Calculated properties

With PBEsol, we obtain for rhombohedral Sb [R-3m] (-1% biaxial strain in the (0001) plane) a Drude plasma energy (mean over directions) of 2.380 eV, a Drude plasma energy (in the basal plane) of 2.530 eV, a Drude plasma energy (along c) of 2.044 eV, a resistivity times mean free path, ρλ (mean over directions) of 65.43 10⁻¹⁶ Ω m², a resistivity times mean free path, ρλ (in the basal plane) of 60.57 10⁻¹⁶ Ω m² and a resistivity times mean free path, ρλ (along c) of 77.93 10⁻¹⁶ Ω m².